Simulation summary

We ran r2SCAN+rVV10 on NdMgAsO in P4/nmm and found that its density is 5.53 g/cm³ and its energy above competing phases is 223 meV/atom.

We ran r2SCAN+U on MnPO4 (manganese(III) phosphate) in Cmcm and found that its density is 3.83 g/cm³, its energy above competing phases is 15 meV/atom and its states at Fermi level is 0.01 per eV per atom. Experiment gives MnPO4 (purpurite, Pnma) a density of 3.4 g/cm³.

When MnCo7 in Im-3m is calculated with r²SCAN, the density is 8.60 g/cm³, the energy above competing phases is -12 meV/atom, the cohesive energy is 4.61 eV/atom and the states at Fermi level is 0.72 per eV per atom.

We ran r2SCAN+rVV10 on Co1 In1 Ir1 S4 in P4122 and found that its density is 6.17 g/cm³, its energy above competing phases is 54 meV/atom and its cohesive energy is 4.49 eV/atom.

We ran r²SCAN on Ni2B (dinickel boride) in I4/mcm and found that its density is 8.32 g/cm³, its energy above competing phases is -21 meV/atom, its cohesive energy is 5.43 eV/atom and its states at Fermi level is 0.57 per eV per atom. Experimentally, Ni2B (I4/mcm) has a density of 8.03 g/cm³ (X-ray).

When Cl1 Cs2 K1 O1 in P4/mmm is calculated with HSE, the density is 3.384 g/cm³, the mean distance to the nearest neighbour is 2.973 Å, the lattice constant a is 5.829 Å, the lattice constant c is 5.147 Å and the mean distance from the Cl site to its 12 nearest neighbours is 3.966 Å.

We ran r2SCAN+rVV10 on CeCmPo6 in Amm2 and found that its density is 9.94 g/cm³.

When Cu16 O7 in I-43m is calculated with r²SCAN, the density is 6.54 g/cm³, the energy above competing phases is 50 meV/atom and the cohesive energy is 3.99 eV/atom.

When Au1 Cd2 K1 in Cmcm is calculated with r²SCAN, the density is 7.34 g/cm³, the energy above competing phases is 8 meV/atom, the cohesive energy is 1.85 eV/atom and the states at Fermi level is 0.30 per eV per atom.

We ran r2SCAN+rVV10 on Ag1 Cu2 Se2 in P-4m2 and found that its density is 6.57 g/cm³, its energy above competing phases is 62 meV/atom, its cohesive energy is 3.46 eV/atom and its states at Fermi level is 0.48 per eV per atom.

We ran r²SCAN on Ag7 Al2 Ge2 Ni5 Zn2 in P4/mmm and found that its density is 8.86 g/cm³, its cohesive energy is 3.58 eV/atom and its states at Fermi level is 0.365 per eV per atom.

When Al1 Hf1 Pd6 in Amm2 is calculated with r²SCAN, the density is 11.54 g/cm³, the mean distance to the nearest neighbour is 2.739 Å, the lattice constant a is 7.827 Å, the lattice constant b is 5.573 Å and the lattice constant c is 16.70 Å.